SmPdHg (space group P-62m) by r²SCAN+rVV10, with independent particles → 248 nm k value of the film 1.98, real part of the film's complex refractive index at 248 nm 1.47
KBaPb2Hf2TiTaS12 (space group P1, No. 1) by r²SCAN with the gap of HSE06, with independent particles → 248 nm k value of the film 1.71, real part of the film's complex refractive index at 248 nm 2.08
LiBa3GaP2H2S (space group Pmm2, No. 25) by r²SCAN with the gap of HSE06, with independent particles → 248 nm k value of the film 1.64, real part of the film's complex refractive index at 248 nm 2.55